DFT results

Within r2SCAN, orthorhombic Sr3Ni3Cu (Cmcm) is found to have an interband imaginary permittivity ε″ at 0.5 eV of 40, an interband imaginary permittivity ε″ at 0.75 eV of 34, an interband imaginary permittivity ε″ at 1 eV of 27, an interband imaginary permittivity ε″ at 1.25 eV of 24, an interband imaginary permittivity ε″ at 1.5 eV of 18 and an interband imaginary permittivity ε″ at 2 eV of 15. Within r2SCAN, orthorhombic Fe2NiB (Pnma) is found to have a logarithmic derivative of the magnetic moment with respect to volume of 0.87 and a bulk modulus (K) of 201 GPa. Within r2SCAN+rVV10, orthorhombic Ba2ThS4 (Pbam) is found to have a me* of 0.73 m0. cubic Ca3CdF8 (Pm-3m) was studied in r2SCAN, where its density ρ equals 4.00 g/cm3, its energy relative to the most stable decomposition products equals 2 meV/atom and its cohesive energy (E_coh) equals 4.99 eV per atom. hexagonal Y5CuBi3 (P-62m) was studied in r2SCAN+rVV10, where its Cu-site Vzz equals -4.58 ×10²¹ V/m², its EFG asymmetry parameter η at the Cu site equals 0.00, its absolute value of eQV_zz/h at the copper nucleus equals 24.4 MHz and its highest pure quadrupole resonance frequency of copper equals 12.2 MHz. Rb4Sm3BiSe8 (R-3m) was studied in r2SCAN+rVV10 (remark: 4f levels left out), where its E_hull equals 0.0 meV/atom, its density ρ equals 5.40 g/cm3 and its formation energy with SOC equals -1.734 eV per atom. a film of CuZn(110) on pseudobrookite-type Ta3N5(110) was studied in r2SCAN+rVV10 with HSE06 band edges, where its electron barrier height equals 0.43 eV. Within r2SCAN+U, the (01-15) surface of SrNi2(AsO4)2 (R-3) (ending in O over 2 O, from the bulk band edges) is found to have a surface IP of 7.85 eV. tetragonal Ir8Ge (I4/mmm) was studied in PET-OMat-S (machine-learned potential), where its VRH shear modulus G equals 91.32 GPa, its E_Hill equals 247.9 GPa, its elastic stiffness c11 equals 439.1 GPa, its elastic stiffness c12 equals 222.2 GPa, its elastic stiffness c13 equals 218.4 GPa and its elastic stiffness c33 equals 414.6 GPa. C7H4AgBrO3 (P21/c) was studied in r2SCAN+rVV10, where its K/G equals 2.14, its longitudinal wave velocity equals 3.29 km/s, its vt equals 1.76 km/s, its average acoustic velocity equals 1.97 km/s, its Debye temperature (ΘD) equals 261 K and its amorphous limit of the lattice thermal conductivity equals 0.75 W/m·K. Within r2SCAN+U+rVV10, triclinic KNa2MnCl6 (P1) is found to have an effective density of states in the valence band at 300 K of 8.4e+20 cm^-3, a VB1–VB2 splitting in the spin channel of the VBM of 0.40 eV and an E_VBM − E_VBM(opposite spin) of 0.45 eV. MgGa2GeN4 (Cmc21) was studied in r2SCAN, where its theoretical min. direct gap equals 2.84 eV.